Mg2CrN3 in C2/c was studied in DFT (r2SCAN), where its mean bond length between the Cr site and its 5 nearest neighbours equals 1.915 Å.